- BaMnP$_2$O$_7$ (space group P$\bar{1}$): r²SCAN+U average on-site plus induced spin moment μ$_s$ per Mn 5 μ_B
- ZnNi2TeO6 (space group Pnnm): r²SCAN+U average on-site plus induced spin moment μ$_s$ per Ni 2 μ_B
- Ag$_2$Mg$_2$F$_7$ (space group Fd$\bar{3}$m): DFT (r2SCAN) average on-site plus induced spin moment μ$_s$ per Ag 0.50 μ_B
- NiGa$_2$GeO$_6$ (space group C2/c): r²SCAN+U average on-site plus induced spin moment μ$_s$ per Ni 2 μ_B
- CsPbVI$_6$ (space group P1): r²SCAN+U+rVV10 average on-site plus induced spin moment μ$_s$ per V 2 μ_B
- CsMnP (space group P4/nmm): DFT (r2SCAN) average on-site plus induced spin moment μ$_s$ per Mn 4.53 μ_B
- Ti$_2$VO$_3$(PO$_4$) (space group P1): r²SCAN+U average on-site plus induced spin moment μ$_s$ per V 3 μ_B
- Na3Sc2TiS6 (space group C2/m): DFT (r2SCAN) average on-site plus induced spin moment μ$_s$ per Ti 1 μ_B
- CuMnTeO$_6$ (space group Pc): r²SCAN+U (remark: Some of its fitted couplings may be false, so none of these values can be relied on) average on-site plus induced spin moment μ$_s$ per Cu 1 μ_B, average on-site plus induced spin moment μ$_s$ per Mn 3 μ_B
- K$_3$Mn$_4$F$_{12}$ (space group Im$\bar{3}$m): DFT (r2SCAN) average on-site plus induced spin moment μ$_s$ per Mn 4.74 μ_B